Task: estimate the r²SCAN+SOC result for electron carriers in hexagonal CFO3RbSr in P-6m2.
Answer: highest power factor over relaxation time (300 K) 3.2 ×10¹⁰ W/(m K² s), highest power factor over relaxation time (600 K) 8.8 ×10¹⁰ W/(m K² s) and highest power factor over relaxation time (900 K) 16 ×10¹⁰ W/(m K² s)

Q: What does r²SCAN+SOC give for hole-type charge carriers in hexagonal CuPbSm in P63mc (remark: The undoped crystal's own electrons and holes change the coefficient by 10 μV/K or more up to 10²⁰ per cm³ at 300 K, up to 10²⁰ at 600 K and up to 10²¹ at 900 K, and the second set's often at heavier doping and lower temperature too. Those values, of which some even have their sign reversed, hang on the overlap, and on giving electrons and holes the same relaxation time. r2SCAN can close a real gap. In the DFT code and without spin-orbit coupling, HSE06 gives these bands no gap)?
A: The highest power factor over relaxation time (300 K) is 0.18 ×10¹⁰ W/(m K² s), the highest power factor over relaxation time (600 K) is 1.3 ×10¹⁰ W/(m K² s) and the highest power factor over relaxation time (900 K) is 2.6 ×10¹⁰ W/(m K² s).

Q: What does r²SCAN+SOC give for electron carriers in trigonal lanthanum dioxymonocyanamide in P-3m1?
A: The highest power factor over relaxation time (300 K) is 12 ×10¹⁰ W/(m K² s), the highest power factor over relaxation time (600 K) is 21 ×10¹⁰ W/(m K² s) and the highest power factor over relaxation time (900 K) is 25 ×10¹⁰ W/(m K² s).

Q: What does HSE06+SOC give for electrons in LiCaN in Pnma?
A: The highest power factor over relaxation time (300 K) is 2.3 ×10¹⁰ W/(m K² s), the highest power factor over relaxation time (600 K) is 6.3 ×10¹⁰ W/(m K² s) and the highest power factor over relaxation time (900 K) is 11 ×10¹⁰ W/(m K² s).

Task: estimate the HSE06+SOC result for hole-type charge carriers in monoclinic Na2OS2Ti in P21/c.
Answer: highest power factor over relaxation time (300 K) 9.3 ×10¹⁰ W/(m K² s), highest power factor over relaxation time (600 K) 13 ×10¹⁰ W/(m K² s) and highest power factor over relaxation time (900 K) 15 ×10¹⁰ W/(m K² s)

Task: estimate the r²SCAN+SOC result for holes in SnGe3Te4 in R3m (remark: The undoped crystal's own electrons and holes change the coefficient by 10 μV/K or more up to 10¹⁸ per cm³ at 300 K, up to 10¹⁹ at 600 K and up to 10¹⁹ at 900 K, and the second set's often at heavier doping and lower temperature too. Those values hang on the gap, and on giving electrons and holes the same relaxation time. r2SCAN usually makes a gap too narrow. HSE06 gives these bands a gap of 0.17 eV).
Answer: highest power factor over relaxation time (with a coefficient of at least 100 microvolt per K, 300 K) 13 ×10¹⁰ W/(m K² s)

Task: estimate the HSE06+SOC result for hole-type charge carriers in orthorhombic F2GeO in Pnna (remark: The holes are so heavy that they may hop rather than move in bands, which the calculation assumes).
Answer: highest power factor over relaxation time (300 K) 19 ×10¹⁰ W/(m K² s), highest power factor over relaxation time (600 K) 20 ×10¹⁰ W/(m K² s) and highest power factor over relaxation time (900 K) 20 ×10¹⁰ W/(m K² s)

Q: What does HSE06+SOC give for hole-type charge carriers in ZrCuSiAs-type AsLaOZn?
A: The highest power factor over relaxation time (300 K) is 9.1 ×10¹⁰ W/(m K² s), the highest power factor over relaxation time (600 K) is 28 ×10¹⁰ W/(m K² s) and the highest power factor over relaxation time (900 K) is 47 ×10¹⁰ W/(m K² s).

Q: What does HSE06+SOC give for electron carriers in monoclinic As2O8SrTi in C2/m?
A: The highest power factor over relaxation time (300 K) is 7.8 ×10¹⁰ W/(m K² s), the highest power factor over relaxation time (600 K) is 14 ×10¹⁰ W/(m K² s) and the highest power factor over relaxation time (900 K) is 19 ×10¹⁰ W/(m K² s).

Q: What does HSE06+SOC give for hole-type charge carriers in tetragonal Sn3SrTe4 in P4/mmm?
A: The highest power factor over relaxation time (300 K) is 15 ×10¹⁰ W/(m K² s), the highest power factor over relaxation time (600 K) is 32 ×10¹⁰ W/(m K² s) and the highest power factor over relaxation time (900 K) is 51 ×10¹⁰ W/(m K² s).

Task: estimate the r²SCAN+SOC result for holes in RuAsP in Pmn21 (remark: The undoped crystal's own electrons and holes change the coefficient by 10 μV/K or more up to 10¹⁹ per cm³ at 600 K and up to 10²⁰ at 900 K, and the second set's often at heavier doping and lower temperature too. Those values hang on the gap, and on giving electrons and holes the same relaxation time. r2SCAN usually makes a gap too narrow. HSE06 gives these bands a gap of 0.95 eV).
Answer: highest power factor over relaxation time (300 K) 20 ×10¹⁰ W/(m K² s), highest power factor over relaxation time (600 K) 59 ×10¹⁰ W/(m K² s) and highest power factor over relaxation time (900 K) 91 ×10¹⁰ W/(m K² s)

Task: estimate the r²SCAN+SOC result for hole-type charge carriers in type-II clathrate germanium (remark: The undoped crystal's own electrons and holes change the coefficient by 10 μV/K or more up to 10¹⁸ per cm³ at 900 K, and the second set's often at heavier doping and lower temperature too. Those values hang on the gap, and on giving electrons and holes the same relaxation time. r2SCAN usually makes a gap too narrow. In the DFT code and without spin-orbit coupling, HSE06 gives these bands a gap of 1.43 eV).
Answer: highest power factor over relaxation time (300 K) 14 ×10¹⁰ W/(m K² s)

Task: estimate the r²SCAN+SOC result for electron carriers in M-fergusonite thulium niobate.
Answer: highest power factor over relaxation time (300 K) 18 ×10¹⁰ W/(m K² s), highest power factor over relaxation time (600 K) 36 ×10¹⁰ W/(m K² s) and highest power factor over relaxation time (900 K) 40 ×10¹⁰ W/(m K² s)

Q: What does HSE06+SOC give for hole-type charge carriers in monoclinic tin(II) tetrafluoroborate in C2/m?
A: The highest power factor over relaxation time (300 K) is 14 ×10¹⁰ W/(m K² s), the highest power factor over relaxation time (600 K) is 25 ×10¹⁰ W/(m K² s) and the highest power factor over relaxation time (900 K) is 33 ×10¹⁰ W/(m K² s).

Q: What does HSE06+SOC give for electron carriers in monoclinic OSc2Se2 in C2/m?
A: The highest power factor over relaxation time (300 K) is 5.9 ×10¹⁰ W/(m K² s), the highest power factor over relaxation time (600 K) is 16 ×10¹⁰ W/(m K² s) and the highest power factor over relaxation time (900 K) is 27 ×10¹⁰ W/(m K² s).

Q: What does r²SCAN+SOC give for electron carriers in rhombohedral CdGa4SSb4 in R3m (remark: The undoped crystal's own electrons and holes change the coefficient by 10 μV/K or more up to 10¹⁸ per cm³ at 600 K and up to 10¹⁹ at 900 K, and the second set's often at heavier doping and lower temperature too. Those values hang on the gap, and on giving electrons and holes the same relaxation time. r2SCAN usually makes a gap too narrow. HSE06 gives these bands a gap of 0.55 eV)?
A: The highest power factor over relaxation time (600 K) is 19 ×10¹⁰ W/(m K² s) and the highest power factor over relaxation time (900 K) is 42 ×10¹⁰ W/(m K² s).